DFT results

We ran LDA on Ru4IrCoSi2 (P-4m2) (remark: doubtful) and found that its volume of the unit cell (Z = 1) is 102.4 Å³ and its volume per atom is 12.80 Å³. When GdB3O6 (C2/m) is calculated with r²SCAN, the volume of the unit cell (40 atoms) is 467.6 Å³.